According to r²SCAN, Sr2Au4Ga3Sn (space group P-4m2) has a field gradient Vzz (Sr) of 1.65 ×10²¹ V/m², a field gradient's asymmetry (Sr) of 0.31, a quadrupole coupling size (Sr) of 12.2 MHz, a highest NQR line (Sr) of 2.01 MHz, a field gradient Vzz (Sn) of -11.6 ×10²¹ V/m² and a field gradient's asymmetry (Sn) of 0.00.

At the r2SCAN+U+rVV10 level, CuCr₂O₇·2H₂O (space group P2₁/c) shows a field gradient Vzz (Cu) of -18.1 ×10²¹ V/m², a field gradient's asymmetry (Cu) of 0.26, a quadrupole coupling size (Cu) of 96.3 MHz and a highest NQR line (Cu) of 48.7 MHz.

According to r²SCAN, ZrMn₄Pt₁₅ intermetallic (space group P4/mmm) has a field gradient Vzz (Zr) of -0.69 ×10²¹ V/m², a field gradient's asymmetry (Zr) of 0.00, a quadrupole coupling size (Zr) of 2.92 MHz and a highest NQR line (Zr) of 0.876 MHz.

According to r²SCAN, Li4Ca3Sn2N6 (space group C2/m) has a field gradient Vzz (Li) of 0.29 ×10²¹ V/m², a field gradient's asymmetry (Li) of 0.26, a quadrupole coupling size (Li) of 0.281 MHz, a highest NQR line (Li) of 0.142 MHz, a field gradient Vzz (Sn) of 18.4 ×10²¹ V/m² and a field gradient's asymmetry (Sn) of 0.78.

At the r²SCAN level, Nb₃MoRu₂ intermetallic (space group Cmmm) shows a field gradient Vzz (Mo) of -8.24 ×10²¹ V/m², a field gradient's asymmetry (Mo) of 0.06, a quadrupole coupling size (Mo) of 4.38 MHz, a highest NQR line (Mo) of 1.31 MHz, a field gradient Vzz (Ru) of 4.26 ×10²¹ V/m² and a field gradient's asymmetry (Ru) of 0.07.

At the r²SCAN level, the gold neptunium nitride AuNpN (space group P4/nmm) shows a field gradient Vzz (N) of 1.09 ×10²¹ V/m², a field gradient's asymmetry (N) of 0.00, a quadrupole coupling size (N) of 0.539 MHz and a highest NQR line (N) of 0.404 MHz.

According to r²SCAN, Ta₄Ru intermetallic (space group I4/m) has a field gradient Vzz (Ta) of 8.10 ×10²¹ V/m², a field gradient's asymmetry (Ta) of 0.21, a quadrupole coupling size (Ta) of 621 MHz, a highest NQR line (Ta) of 132 MHz, a field gradient Vzz (Ru) of 5.69 ×10²¹ V/m² and a field gradient's asymmetry (Ru) of 0.00.

According to r²SCAN, Ti₆TaBi intermetallic (space group Amm2) has a field gradient Vzz (Ta) of -12.3 ×10²¹ V/m², a field gradient's asymmetry (Ta) of 0.13, a quadrupole coupling size (Ta) of 944 MHz, a highest NQR line (Ta) of 202 MHz, a field gradient Vzz (Bi) of -7.93 ×10²¹ V/m² and a field gradient's asymmetry (Bi) of 0.87.

At the r2SCAN+rVV10 level, cesium tribromide (space group Pnma) shows a field gradient Vzz (Cs) of 2.49 ×10²¹ V/m², a field gradient's asymmetry (Cs) of 0.88, a quadrupole coupling size (Cs) of 0.206 MHz and a highest NQR line (Cs) of 0.041 MHz.

According to r2SCAN+rVV10, the strontium yttrium bismuth phosphide Sr₂Y₂Bi₂P (space group I4/mmm) has a field gradient Vzz (Sr) of -8.04 ×10²¹ V/m², a field gradient's asymmetry (Sr) of 0.00, a quadrupole coupling size (Sr) of 59.3 MHz, a highest NQR line (Sr) of 9.88 MHz, a field gradient Vzz (Y) of -19.1 ×10²¹ V/m² and a field gradient's asymmetry (Y) of 0.29.

According to r²SCAN, Mg₆Rh₂Pd intermetallic (space group P3̄m1) has a field gradient Vzz (Rh) of -1.20 ×10²¹ V/m², a field gradient's asymmetry (Rh) of 0.00, a field gradient Vzz (Pd) of 1.24 ×10²¹ V/m², a field gradient's asymmetry (Pd) of 0.00, a quadrupole coupling size (Pd) of 19.8 MHz and a highest NQR line (Pd) of 5.94 MHz.

At the r²SCAN level, TaV3Mn4 (space group Pmmm) shows a field gradient Vzz (Ta) of -3.91 ×10²¹ V/m², a field gradient's asymmetry (Ta) of 0.46, a quadrupole coupling size (Ta) of 300 MHz and a highest NQR line (Ta) of 62.8 MHz.

According to r²SCAN, ThMgHg intermetallic (space group P6̄2m) has a field gradient Vzz (Th) of 26.7 ×10²¹ V/m², a quadrupole coupling size (Th) of 2006 MHz, a highest NQR line (Th) of 590 MHz, a field gradient Vzz (Mg) of -0.39 ×10²¹ V/m² and a field gradient's asymmetry (Mg) of 0.65.

At the r2SCAN+U level, Sr6MnIn(BO3)6 (space group P-1) shows a field gradient Vzz (Mn) of -6.08 ×10²¹ V/m², a field gradient's asymmetry (Mn) of 0.17, a quadrupole coupling size (Mn) of 48.5 MHz, a highest NQR line (Mn) of 14.5 MHz, a field gradient Vzz (In) of 3.96 ×10²¹ V/m² and a field gradient's asymmetry (In) of 0.95.

According to r2SCAN+rVV10, the sodium yttrium plutonium selenide Na₃Y₃PuSe₈ (space group R3̄m) has a field gradient Vzz (Na) of -0.088 ×10²¹ V/m², a field gradient's asymmetry (Na) of 0.23, a quadrupole coupling size (Na) of 0.222 MHz, a highest NQR line (Na) of 0.112 MHz, a field gradient Vzz (Y) of 1.16 ×10²¹ V/m² and a field gradient's asymmetry (Y) of 0.52.

According to r²SCAN, CaY₂Si₃O₁₀ (space group P1̄) has a field gradient Vzz (Ca) of -3.91 ×10²¹ V/m², a field gradient's asymmetry (Ca) of 0.33, a quadrupole coupling size (Ca) of 3.86 MHz and a highest NQR line (Ca) of 0.818 MHz.

At the r2SCAN+rVV10 level, the rubidium calcium gallium telluride RbCaGaTe₃ (space group Cmcm) shows a field gradient Vzz (Rb) of -0.36 ×10²¹ V/m², a field gradient's asymmetry (Rb) of 0.31, a quadrupole coupling size (Rb) of 1.15 MHz, a highest NQR line (Rb) of 0.584 MHz, a field gradient Vzz (Ca) of 1.24 ×10²¹ V/m² and a field gradient's asymmetry (Ca) of 0.35.

According to r²SCAN, the hafnium cobalt copper germanide Hf₂CoCuGe₂ (space group P3m1) has a field gradient Vzz (Co) of 0.44 ×10²¹ V/m², a field gradient's asymmetry (Co) of 0.00, a quadrupole coupling size (Co) of 4.42 MHz, a highest NQR line (Co) of 0.948 MHz, a field gradient Vzz (Cu) of 1.25 ×10²¹ V/m² and a field gradient's asymmetry (Cu) of 0.00.

According to r²SCAN, Ti4NbIr3 (space group Pmmm) has a field gradient Vzz (Nb) of -7.19 ×10²¹ V/m², a field gradient's asymmetry (Nb) of 0.29, a quadrupole coupling size (Nb) of 55.6 MHz and a highest NQR line (Nb) of 9.20 MHz.

At the r²SCAN level, Ca2Pt4Ge3Sb (space group P-4m2) shows a field gradient Vzz (Ca) of 0.78 ×10²¹ V/m², a field gradient's asymmetry (Ca) of 0.28, a quadrupole coupling size (Ca) of 0.769 MHz, a highest NQR line (Ca) of 0.163 MHz, a field gradient Vzz (Sb) of -14.4 ×10²¹ V/m² and a field gradient's asymmetry (Sb) of 0.00.

According to r²SCAN, SrPH (space group P21/m) has a field gradient Vzz (Sr) of -0.83 ×10²¹ V/m², a field gradient's asymmetry (Sr) of 0.17, a quadrupole coupling size (Sr) of 6.10 MHz, a highest NQR line (Sr) of 1.02 MHz, a field gradient Vzz (P) of 10.6 ×10²¹ V/m² and a field gradient's asymmetry (P) of 0.00.

According to r²SCAN, La₂Pd₅Au₁₂ intermetallic (space group R3̄m) has a field gradient Vzz (La) of 4.16 ×10²¹ V/m², a field gradient's asymmetry (La) of 0.00, a quadrupole coupling size (La) of 20.7 MHz and a highest NQR line (La) of 4.44 MHz.

According to r²SCAN, AgBi₂S₃Cl (space group P2₁/m) has a field gradient Vzz (Ag) of -2.27 ×10²¹ V/m², a field gradient's asymmetry (Ag) of 0.51, a field gradient Vzz (Cl) of -5.51 ×10²¹ V/m², a field gradient's asymmetry (Cl) of 0.70, a quadrupole coupling size (Cl) of 10.9 MHz and a highest NQR line (Cl) of 5.87 MHz.

At the r2SCAN+rVV10 level, K₄Na₂SbAs (space group P6̄m2) shows a field gradient Vzz (Sb) of 3.30 ×10²¹ V/m², a field gradient's asymmetry (Sb) of 0.00, a quadrupole coupling size (Sb) of 43.4 MHz, a highest NQR line (Sb) of 13.0 MHz, a field gradient Vzz (As) of -1.68 ×10²¹ V/m² and a field gradient's asymmetry (As) of 0.00.

According to r²SCAN, Sc2MnGa8 (space group P4/mmm) has a field gradient Vzz (Sc) of -0.01 ×10²¹ V/m², a field gradient Vzz (Mn) of -2.11 ×10²¹ V/m², a field gradient's asymmetry (Mn) of 0.00, a quadrupole coupling size (Mn) of 16.9 MHz and a highest NQR line (Mn) of 5.06 MHz.

At the r2SCAN+rVV10 level, the potassium thallium lead bromide K₃Tl₃PbBr₈ (space group R3̄m) shows a field gradient Vzz (K) of 0.51 ×10²¹ V/m², a field gradient's asymmetry (K) of 0.62, a quadrupole coupling size (K) of 0.741 MHz, a highest NQR line (K) of 0.393 MHz, a field gradient Vzz (Tl) of 3.24 ×10²¹ V/m² and a field gradient's asymmetry (Tl) of 0.56.

According to r²SCAN, double perovskite strontium magnesium molybdate (space group P2₁/c) has a field gradient Vzz (Sr) of -2.49 ×10²¹ V/m², a field gradient's asymmetry (Sr) of 0.13, a quadrupole coupling size (Sr) of 18.4 MHz, a highest NQR line (Sr) of 3.06 MHz, a field gradient Vzz (Mg) of 0.093 ×10²¹ V/m² and a field gradient's asymmetry (Mg) of 0.59.

At the r²SCAN level, BaCN2 (space group R-3m) shows a field gradient Vzz (Ba) of 13.0 ×10²¹ V/m², a field gradient's asymmetry (Ba) of 0.00, a quadrupole coupling size (Ba) of 74.3 MHz, a highest NQR line (Ba) of 37.2 MHz, a field gradient Vzz (C) of -4.05 ×10²¹ V/m² and a field gradient's asymmetry (C) of 0.00.

At the r²SCAN level, La3Zn3Ga2 (space group Cmcm) shows a field gradient Vzz (Ga) of 1.72 ×10²¹ V/m², a field gradient's asymmetry (Ga) of 0.14, a quadrupole coupling size (Ga) of 7.12 MHz and a highest NQR line (Ga) of 3.57 MHz.

At the r²SCAN level, ZrRuRhPt intermetallic (space group Pmmm) shows a field gradient Vzz (Rh) of -3.63 ×10²¹ V/m² and a field gradient's asymmetry (Rh) of 0.30.

At the r2SCAN+rVV10 level, ordered Bi₂Te₂.₅Se₀.₅ (space group C2/m) shows a field gradient Vzz (Se) of -14.1 ×10²¹ V/m² and a field gradient's asymmetry (Se) of 0.12.

At the r2SCAN+rVV10 level, Ba₂Te₂Se₅ (space group Imma) shows a field gradient Vzz (Ba) of -5.37 ×10²¹ V/m², a field gradient's asymmetry (Ba) of 0.51, a quadrupole coupling size (Ba) of 30.6 MHz and a highest NQR line (Ba) of 16.0 MHz.